Calculated properties

Q: What does PBEsol give for Zr2HfO6 (space group I4/mmm)?
A: The cell volume is 193.5 Å³ and the number of atoms in the cell is 18.

Task: estimate the r2SCAN+U result for ScInF6 (space group R-3).
Answer: cell volume (hexagonal axes, 24 atoms) 366.0 Å³ and volume per atom 15.25 Å³

Q: What does r²SCAN give for Bi$_3$Sn$_4$In$_4$Sb (space group P-43m)?
A: The cell volume (Z = 1) is 400.0 Å³.

Q: What does MACE-MPA-0+D3(BJ) (machine-learned potential) give for ZrAl$_2$BaO$_6$ (space group R32)?
A: The cell volume (hexagonal axes) is 330.0 Å³, the number of formula units Z is 3 and the volume per atom is 11.00 Å³.

Q: What does r²SCAN give for RuAuBaO$_5$ (space group Cmcm)?
A: The cell volume (Z = 4) is 455.0 Å³.

Q: What does PBE give for NbTa$_2$CN$_2$ (space group Imm2)?
A: The cell volume (24 atoms) is 283.1 Å³.

Q: What does r²SCAN give for Al$_3$CuSc$_6$ (space group P2$_1$/m)?
A: The cell volume is 399.4 Å³ and the number of formula units Z is 2.

Q: What does r²SCAN give for Ge$_3$SeTe$_2$ (space group P3m1)?
A: The cell volume is 158.9 Å³ and the number of atoms in the cell is 6.